Task: estimate the r2SCAN+rVV10 result for BaUMoO7 [Cmcm, orthorhombic].
Answer: formation enthalpy -2.9 eV atom⁻¹

Q: What does r2SCAN meta-GGA give for Fe4Co6MnPdNi4 [Fmmm, orthorhombic]?
A: The volume per atom is 11 Å3/atom.

Task: estimate the GW (G0W0@PBE) result for zinc-blende AlAs (+1.6% [001] uniaxial strain).
Answer: theoretical VBM–CBM gap 2.0 eV
As measured, unstrained AlAs (F-43m) has a band gap of 2.23 eV.

Task: estimate the r2SCAN meta-GGA result for Ca2Mn5Al3 [I4/mmm, tetragonal].
Answer: magnetization allowing for noncollinear spins 0.44 T and stabilization energy of the lowest collinear or noncollinear state relative to the ferromagnet 120 meV per magnetic atom

Task: estimate the r2SCAN meta-GGA result for TcRh3 [P-3m1, trigonal].
Answer: ρ_calc 12.19 g/cc, energy relative to competing phases 90 meV per atom, atomisation energy per atom 5.69 eV atom⁻¹ and density of states at the Fermi energy 1.09 per eV per atom

Q: What does DFT (PBEsol) give for Cd3PbF8 [Pm-3m, cubic]?
A: The hole effective mass m_h* harmonically averaged over directions is 2.290 m_e, the G_H is 26.66 GPa, the Young's modulus E in the Hill approximation is 73.45 GPa, the ω_max(Γ) of the simulation cell is 380.8 cm^-1, the excess enthalpy over a mechanical mixture of Fm-3m PbF2 and Fm-3m CdF2 is 12.53 meV per atom and the polycrystalline Poisson's ratio ν (Hill average) is 0.378.

Task: estimate the PBE0@PBE result for cristobalite-type BPO4 (under 4.5 GPa pressure).
Answer: theoretical smallest direct gap 10.96 eV

Task: estimate the r2SCAN meta-GGA result for BaTa2O6 [P-31m, trigonal].
Answer: r2SCAN electronic dielectric constant 3.70